First-principles data

r2SCAN+rVV10 predicts that hexagonal Mo$_{2}$GaC(0001) on top of orthorhombic MoO$_{3}$(100) has a smallest cross-interface atomic separation of 1.91 angstrom and an interfacial dipole shift of -1.82 eV.
DFT (r2SCAN) predicts that cubic LiBa$_{2}$OsO$_{6}$ [Fm-3m] has a degree of cancellation of the positive thermal expansivity contribution by negative-γ phonon modes at room temperature (r2SCAN meta-GGA) of 0.00 % and an orientationally averaged coefficient of linear thermal expansion α$_{L}$ at room temperature from fully quasiharmonic r²SCAN calculations of 23.4 ppm/K.
DFT (r2SCAN) gives RbCoRhSe3 [P21/m] a largest sphere-integrated spin magnetic moment of 2.18 Bohr magnetons.
DFT (r2SCAN) gives trigonal La$_{2}$Co$_{4}$GaAl [P-3m1] a bare conduction-electron plasma energy E$_{p}$ of 3.84 eV, a minimum unscreened ħω_p over polarizations of 3.26 eV, a lowest volume plasmon energy E$_{p}$ of 12.62 eV, a Q$_{LSP}$ (−ε′/ε″) at 633 nm of 0.39, a solar absorptance of an opaque sample of 42 % and a T$_{vis}$ of a 10 nm film of 32 %.
DFT (r2SCAN) gives orthorhombic TaAlSi [Fdd2] a Ta-5d N(E$_{F}$) per eV per Ta atom of 0.59, an Al-3p N(E$_{F}$) per eV per Al atom of 0.090 and a Si-3p N(E$_{F}$) per eV per Si atom of 0.11.
r2SCAN shifted to the HSE06 gap predicts that hexagonal Ca$_{7}$H$_{12}$Br$_{2}$ [P-6] has a RI at 589 nm (polarization ⊥ c) of 2.04 and a RI at 589 nm (along c) of 2.01.
r2SCAN with HSE06 band edges predicts that AuGa2 on AlN(0001) (remark: this method failed its lab check) has a φ$_{Bn}$ of 2.32 eV and a φ$_{Bp}$ of 3.29 eV.
r2SCAN+rVV10 gives rhombohedral Sb$_{4}$Te$_{2}$S [R-3m] a Sb 5s PDOS per atom integrated over occupied states of 1.9, a Sb 5s-band center vs. E$_{F}$ (occupied states) of -9.34 eV, a Sb 5p PDOS per atom integrated over occupied states of 2.9, a Sb 5p-band center vs. E$_{F}$ (occupied states) of -3.87 eV, a Te 5s PDOS per atom integrated over occupied states of 1.9 and a Te 5s-band center vs. E$_{F}$ (occupied states) of -11.82 eV.
r2SCAN+U gives triclinic NiV(BO$_{3}$)$_{2}$ [P-1] an energy above the hull (EAH) of 14 meV/atom and a crystallographic density D$_{x}$ of 4.30 g cm⁻³.
DFT (r2SCAN) predicts that monoclinic BeSnAsP [Cc] (for T = 600 K) has a wavenumber below which vibrational modes carry 50% of the heat current of 48 cm⁻¹ and a wavenumber below which vibrational modes carry 90% of the heat current of 98 cm⁻¹.
r2SCAN + SOC predicts that free holes in monoclinic Y$_{4}$N$_{2}$Se$_{2}$S [C2/m] has a thermoelectric power at room temperature and a carrier density of 1e+18 cm⁻³ of 527 μV K⁻¹, a thermoelectric power at room temperature and a carrier density of 1e+19 cm⁻³ of 331 μV K⁻¹, a thermoelectric power at room temperature and a carrier density of 1e+20 cm⁻³ of 153 μV K⁻¹ and a thermoelectric power at room temperature and a carrier density of 1e+21 cm⁻³ of 41 μV K⁻¹.
DFT (r2SCAN) gives Na3RhH4 [Cmcm] a Rh 4d PDOS per atom integrated over occupied states of 8.7, a centroid of the occupied Rh 4d PDOS (E$_{VBM}$ = 0) of -1.22 eV, a H 1s PDOS per atom integrated over occupied states of 1.3 and a centroid of the occupied H 1s PDOS (E$_{VBM}$ = 0) of -3.56 eV.
DFT (PBEsol) gives tetragonal Pt$_{4}$AuCu [P4/mmm] a volume of 14.8 Å³/atom.
r2SCAN0 predicts that monoclinic SrGa$_{2}$O$_{4}$ [P2$_{1}$/c] has a calculated E$_{g}$^dir of 6.13 eV.
r2SCAN+rVV10 predicts that monoclinic C$_{10}$H$_{10}$N$_{4}$O [Cc] has a Pugh's ratio B/G of 3.57, a longitudinal elastic wave velocity (v$_{l}$) of 3.73 km/s, a transverse speed of sound of 1.68 km/s, a Debye velocity of 1.90 km/s, a Debye temperature T$_{D}$ of 268 K and a lower limit of lattice thermal conductivity of 0.89 W m⁻¹ K⁻¹.
hybrid DFT (HSE06) predicts that Mg2Fe7O12 [C2/c] has a maximum absolute local magnetic moment on Fe (atomic-sphere integration) of 4.01 Bohr magnetons.
DFT (r2SCAN) predicts that cubic ZrFe$_{2}$Zn$_{20}$(100) surface [Fd-3m] (terminated by Zn (out of Fe$_{2}$Zn$_{2}$), with 4 Zn beneath) has an E$_{vac}$ − E$_{F}$ of 4.35 eV.
r2SCAN with HSE06 band edges gives a vacant Sr site (Va$_{Sr}$) in monoclinic Sr$_{3}$B$_{2}$S$_{6}$ [C2/c] (Wyckoff position 4e (0, 0.02, 0.25), at the chemical potential limit most favorable to the defect) a defect formation energy E^f for a mid-gap Fermi level of 0.15 eV.
RPA@r2SCAN gives inverse perovskite Ti$_{3}$InN a formation energy per atom of -0.88 eV per atom.
DFT (r2SCAN) gives monoclinic Ba$_{2}$MgSi$_{2}$O$_{7}$ [C2/c] an abs(C$_{Q}$) for Mg of 6.54 MHz, a max. NQR freq. (Mg) of 1.86 MHz, a principal EFG component V$_{zz}$ at the Si site of 3.49 ×10²¹ V/m² and a η$_{Q}$(Si) of 0.54.
DFT (r2SCAN) gives tetragonal ScMg$_{14}$Zn [P4/mmm] a mean Sc Bader volume of 18.9 Å^3, a mean Mg Bader volume of 21.0 Å^3 and a mean Zn Bader volume of 37.9 Å^3.
DFT (r2SCAN) gives B6As [R-3m] (at 600 K) a wavenumber below which vibrational modes carry 50% of the heat current of 126 cm⁻¹ and a wavenumber below which vibrational modes carry 90% of the heat current of 358 cm⁻¹.
hybrid DFT (HSE06) predicts that tetragonal SrLi$_{2}$SiTe$_{4}$ [I-42m] (+1.6% isotropic strain within the (001) plane) (remark: without LO-TO splitting) has a highest-frequency Γ mode without LO–TO splitting of 361 cm⁻¹.
DFT (r2SCAN) predicts that orthorhombic Nb$_{4}$Mo$_{3}$Pt [Pmmm] (+4.5% biaxial strain in (001), no Poisson relaxation) (remark: without LO-TO splitting) has a highest-frequency Γ mode without LO–TO splitting of 218 cm⁻¹.